Calculated properties

formula  space group  theory  result
CaAl12Si4O27  No. 147  r2SCAN  constant-volume heat capacity at 50 K 26 J/(mol K); constant-volume heat capacity at 100 K 141 J/(mol K); constant-volume heat capacity at 200 K 458 J/(mol K); constant-volume heat capacity at 298 K 682 J/(mol K); constant-volume heat capacity at 600 K 955 J/(mol K); constant-volume heat capacity at 1000 K 1043 J/(mol K)
EuTiO3Cl  No. 12  r2SCAN  vibrational entropy S_vib at T = 50 K 10.8 J/(mol K); vibrational entropy S_vib at T = 100 K 38.4 J/(mol K); vibrational entropy S_vib at T = 200 K 93.6 J/(mol K); vibrational entropy S_vib at T = 298 K 138.0 J/(mol K); vibrational entropy S_vib at T = 600 K 231.0 J/(mol K); vibrational entropy S_vib at T = 1000 K 304.8 J/(mol K)
NbNiTe2  P21/c  r²SCAN+rVV10  energy above the convex hull 0.0 meV per atom; cohesive energy of the solid 4.67 eV per atom; total density of states (TDOS) at EF 0.44 per eV per atom; band-structure Sommerfeld coefficient γ_band 4.16 mJ/(mol K²); density 7.41 g/cm3; SOC-corrected formation energy -0.487 eV per atom
TiVO3  R-3  harmonic phonons (r²SCAN+U, with PBEsol+U's Born charges)  upper limit over lower limit of the lowest-frequency gap in the r2SCAN+U phonon spectrum (set to 1 without a gap) 1.05; vibrational zero-point energy at the r2SCAN+U level 70.2 meV per atom; S_vib (298 K, r2SCAN+U) 80.0 J/(mol K); r2SCAN+U harmonic constant-volume heat capacity at 298 K 94.0 J/(mol K)